With r2SCAN+U, we obtain for orthorhombic ErMnO3 (erbium manganite) (Pnma) (at 600 K) a lattice thermal conductivity within one 100 nm grain (a) of 2.1 W/(m K), a lattice thermal conductivity within one 100 nm grain (b) of 2.8 W/(m K) and a lattice thermal conductivity within one 100 nm grain (c) of 2.3 W/(m K).
Calculations on hexagonal SnCs2Ge3O9 (P6_3/m) (at 300 K) with r2SCAN yield a lattice thermal conductivity within one 100 nm grain (a) of 1.3 W/(m K), a lattice thermal conductivity within one 100 nm grain (b) of 1.3 W/(m K) and a lattice thermal conductivity within one 100 nm grain (c) of 1.9 W/(m K).
Calculations on KYbSiS4 (P21) (at 600 K) with r2SCAN yield a lattice thermal conductivity within one 100 nm grain (a) of 0.68 W/(m K), a lattice thermal conductivity within one 100 nm grain (b) of 0.56 W/(m K) and a lattice thermal conductivity within one 100 nm grain (c) of 0.31 W/(m K).
Calculations on La2Ta2O7F2 (C2/m) (at 600 K) with r2SCAN yield a lattice thermal conductivity within one 100 nm grain (a) of 1.9 W/(m K), a lattice thermal conductivity within one 100 nm grain (b) of 4.4 W/(m K) and a lattice thermal conductivity within one 100 nm grain (c) of 2.0 W/(m K).
With r2SCAN, we obtain for trigonal V5S6 (P-31c) (at 600 K) a lattice thermal conductivity within one 100 nm grain (a) of 3.1 W/(m K), a lattice thermal conductivity within one 100 nm grain (b) of 3.1 W/(m K) and a lattice thermal conductivity within one 100 nm grain (c) of 4.3 W/(m K).
Calculations on monoclinic PdPb2Br6 (P2_1/c) (at 300 K) with r2SCAN+rVV10 yield a lattice thermal conductivity within one 100 nm grain (a) of 0.38 W/(m K), a lattice thermal conductivity within one 100 nm grain (b) of 0.35 W/(m K) and a lattice thermal conductivity within one 100 nm grain (c) of 0.36 W/(m K).
With r2SCAN, we obtain for BaC4O4 (I4/mcm) (at 300 K) a lattice thermal conductivity within one 100 nm grain (a) of 2.1 W/(m K), a lattice thermal conductivity within one 100 nm grain (b) of 2.1 W/(m K) and a lattice thermal conductivity within one 100 nm grain (c) of 3.0 W/(m K).
With r2SCAN+U, we obtain for Mg2FeTeO6 (P1) (at 600 K) a lattice thermal conductivity within one 100 nm grain (a) of 3.3 W/(m K), a lattice thermal conductivity within one 100 nm grain (b) of 3.1 W/(m K) and a lattice thermal conductivity within one 100 nm grain (c) of 3.0 W/(m K).
Calculations on rhombohedral ScKO2 (R-3m) (at 600 K) with r2SCAN yield a lattice thermal conductivity within one 100 nm grain (a) of 4.6 W/(m K), a lattice thermal conductivity within one 100 nm grain (b) of 4.6 W/(m K) and a lattice thermal conductivity within one 100 nm grain (c) of 2.6 W/(m K).
Calculations on hexagonal SnSrSi3O9 (P-6c2) (at 300 K) with r2SCAN yield a lattice thermal conductivity within one 100 nm grain (a) of 2.2 W/(m K), a lattice thermal conductivity within one 100 nm grain (b) of 2.2 W/(m K) and a lattice thermal conductivity within one 100 nm grain (c) of 3.4 W/(m K).
Calculations on orthorhombic BeZn3O4 (Pmn2_1) (at 300 K) with r2SCAN yield a lattice thermal conductivity within one 100 nm grain (a) of 8.6 W/(m K), a lattice thermal conductivity within one 100 nm grain (b) of 7.5 W/(m K) and a lattice thermal conductivity within one 100 nm grain (c) of 10 W/(m K).
Calculations on orthorhombic U3LiO8 (Amm2) (at 600 K) with r2SCAN+U yield a lattice thermal conductivity within one 100 nm grain (a) of 4.2 W/(m K), a lattice thermal conductivity within one 100 nm grain (b) of 1.6 W/(m K) and a lattice thermal conductivity within one 100 nm grain (c) of 1.9 W/(m K).
Calculations on monoclinic UCs2O2Se2 (C2/m) (at 600 K) with r2SCAN+rVV10 yield a lattice thermal conductivity within one 100 nm grain (a) of 0.58 W/(m K), a lattice thermal conductivity within one 100 nm grain (b) of 0.93 W/(m K) and a lattice thermal conductivity within one 100 nm grain (c) of 0.43 W/(m K).
With r2SCAN+U, we obtain for monoclinic FeAsO4 (P21/c) (at 300 K) a lattice thermal conductivity within one 100 nm grain (a) of 3.2 W/(m K), a lattice thermal conductivity within one 100 nm grain (b) of 2.6 W/(m K) and a lattice thermal conductivity within one 100 nm grain (c) of 4.2 W/(m K).
Calculations on monoclinic RhCoSr2O6 (C2/m) (at 300 K) with r2SCAN+U (remark: metallic, and in good metals electrons carry most of the heat; the lattice part leaves out scattering by electrons, so may be too high) yield a lattice thermal conductivity within one 100 nm grain (a) of 3.1 W/(m K), a lattice thermal conductivity within one 100 nm grain (b) of 3.1 W/(m K) and a lattice thermal conductivity within one 100 nm grain (c) of 2.7 W/(m K).
Calculations on tetragonal ordered Mg0.5Zn0.5O (I-42d) (at 300 K) with r2SCAN yield a lattice thermal conductivity within one 100 nm grain (a) of 13 W/(m K), a lattice thermal conductivity within one 100 nm grain (b) of 13 W/(m K) and a lattice thermal conductivity within one 100 nm grain (c) of 14 W/(m K).